Calculated properties

ZrCl (P-3m1) by r²SCAN+rVV10 → ρ 4.75 g/cm³, formation energy with respect to competing phases 74 meV atom⁻¹, cohesive energy of the solid 5.16 eV/atom, density of states at the Fermi level 0.40 per eV per atom
trigonal Rb$_2$TlSn$_3$F$_9$ (P31m) by DFT-PBEsol → ρ 5.33 g/cm³
trigonal NaCoS$_2$ (P$\bar{3}$m1) by r²SCAN+rVV10 → ρ 3.80 g/cm³, formation energy with respect to competing phases -37 meV atom⁻¹, cohesive energy of the solid 3.92 eV/atom
cubic ScAg$_2$In (Fm$\bar{3}$m) by r²SCAN+rVV10 → ρ 8.27 g/cm³, formation energy with respect to competing phases -46 meV atom⁻¹, cohesive energy of the solid 3.65 eV/atom, density of states at the Fermi level 0.37 per eV per atom
hexagonal MgCu$_2$Al (P6$_3$/mmc) by DFT-r2SCAN → ρ 5.03 g/cm³, formation energy with respect to competing phases 46 meV atom⁻¹, cohesive energy of the solid 3.47 eV/atom, density of states at the Fermi level 0.25 per eV per atom
strained GaIn[Co(CN)$_6$]2 (ε = +1%) by r²SCAN-D4 → ρ 1.92 g/cm³, largest cavity diameter 3.74 Å
orthorhombic AcPt$_2$Sn (Pmma) by r²SCAN+rVV10 → ρ 13.01 g/cm³, cohesive energy of the solid 5.87 eV/atom, density of states at the Fermi level 0.414 per eV per atom
hexagonal LaIn$_3$ (P6$_3$/mmc) by DFT-PBE → ρ 7.29 g/cm³, formation energy with respect to competing phases 5 meV atom⁻¹, cohesive energy of the solid 3.27 eV/atom, density of states at the Fermi level 0.43 per eV per atom